When BiAlGeO5 [Pbam] is calculated with r2SCAN meta-GGA, the mh* (∥ b) is 1.1 m_e, the c-axis hole mass mh,c is 1.2 m_e and the hole effective mass along [100] is 1.9 m_e. We ran r2SCAN+rVV10 on C₁₄H₂₄Br₃CoN₄ [P1̄] and found that its hole effective mass at 4° from [111̄] is 0.75 m_e, its hole effective mass at 19° from [101] is 7.9 m_e and its hole effective mass at 7° from [11̄0] is 27 m_e. When LiAgBa₂Br₆ [P2₁/c] is calculated with r2SCAN+rVV10, the hole effective mass at 4° from the c* axis is 1.7 m_e, the mh* (∥ b) is 6.9 m_e and the hole effective mass mh* at 4° from [100] is 8.9 m_e. When Cu(OH)F [P2₁/c] is calculated with r2SCAN+rVV10, the mh* (∥ b) is 3.9 m_e, the hole effective mass at 12° from the c* axis is 10 m_e and the hole effective mass mh* at 12° from [100] is 19 m_e. When K4SnO3 [Pbca] is calculated with r2SCAN meta-GGA, the c-axis hole mass mh,c is 1.2 m_e, the hole effective mass along [100] is 2.5 m_e and the mh* (∥ b) is 8.2 m_e. When Rb₃PbMn₂F₉ [P3̄m1] is calculated with r2SCAN+U, the in-plane (ab) hole effective mass is 3.3 m_e and the c-axis hole mass mh,c is 24 m_e. We ran r2SCAN+U on Sr₂MnO₃F [P4/nmm] and found that its in-plane (ab) hole effective mass is 5.3 m_e. When Li₃La₂NpS₆ [C2/m] is calculated with r2SCAN meta-GGA, the hole effective mass at 7° from [101̄] is 11 m_e, the mh* (∥ b) is 17 m_e and the hole effective mass at 12° from [101] is 23 m_e. We ran r2SCAN+U+rVV10 on Fe₂(C₂O₄)(HPO₄)₂·4H₂O [P2₁/c] and found that its hole effective mass at 3° from the c axis is 7.3 m_e, its mh* (∥ b) is 11 m_e and its hole effective mass at 3° from the a* axis is 12 m_e. We ran r2SCAN meta-GGA on Na₃Eu(CO₃)₃ [Ama2] and found that its mh* (∥ b) is 6.2 m_e, its hole effective mass along [100] is 6.3 m_e and its c-axis hole mass mh,c is 13 m_e. When V₅O₁₂ [C2] is calculated with r2SCAN+U, the hole effective mass along [100] is 2.3 m_e and the mh* (∥ b) is 35 m_e. When C₂₄H₁₆Cl₄I₂N₄O₄Ru₂ [P1̄] is calculated with r2SCAN+rVV10, the hole effective mass at 14° from [111̄] is 7.4 m_e and the hole effective mass at 17° from [11̄1̄] is 26 m_e. When NpV₂O₆ [C2/m] is calculated with r2SCAN+U, the hole effective mass at 5° from the c axis is 2.4 m_e, the mh* (∥ b) is 4.3 m_e and the hole effective mass at 5° from the a* axis is 5.0 m_e. When Rb₂WBr₅Cl [Fmm2] is calculated with r2SCAN+U+rVV10, the mh* (∥ b) is 4.5 m_e, the c-axis hole mass mh,c is 6.6 m_e and the hole effective mass along [100] is 11 m_e. We ran r2SCAN meta-GGA on LiAg₂GaF₆ [P2₁/c] and found that its hole effective mass mh* at 17° from [100] is 6.0 m_e, its hole effective mass at 17° from the c* axis is 8.7 m_e and its mh* (∥ b) is 13 m_e. We ran r2SCAN meta-GGA on Tl₆Si₂O₇ [P3̄] and found that its in-plane (ab) hole effective mass is 0.80 m_e and its c-axis hole mass mh,c is 7.8 m_e. We ran r2SCAN meta-GGA on Cu₂ZrSeS₂ [C2/m] and found that its mh* (∥ b) is 0.40 m_e, its hole effective mass at 10° from [101] is 2.0 m_e and its hole effective mass at 25° from the c axis is 4.9 m_e. We ran r2SCAN meta-GGA on Zn₂PaPuO₈ [Cmmm] and found that its mh* (∥ b) is 0.73 m_e, its c-axis hole mass mh,c is 6.0 m_e and its hole effective mass along [100] is 12 m_e. We ran r2SCAN+U on Zn₂CrTa₂O₈ [P1̄] and found that its hole effective mass at 26° from the normal to the ac plane is 30 m_e. When Ba₂Tb₂Mn₄O₁₁ [Ibam] is calculated with r2SCAN+U, the hole effective mass along [100] is 0.37 m_e and the c-axis hole mass mh,c is 2.9 m_e. When KYTeSe [R3m] is calculated with r2SCAN+rVV10, the in-plane (ab) hole effective mass is 0.45 m_e and the c-axis hole mass mh,c is 3.1 m_e. When Gd3MoO7 [Pnma] is calculated with r2SCAN+U, the hole effective mass along [100] is 1.2 m_e, the mh* (∥ b) is 13 m_e and the c-axis hole mass mh,c is 30 m_e. When K₂Ta₂O₃F₆ [Pnma] is calculated with r2SCAN meta-GGA, the mh* (∥ b) is 0.62 m_e. When Cs₂NaAlBi₂ [Ibam] is calculated with r2SCAN+rVV10, the hole effective mass along [100] is 0.72 m_e, the c-axis hole mass mh,c is 1.3 m_e and the mh* (∥ b) is 5.1 m_e.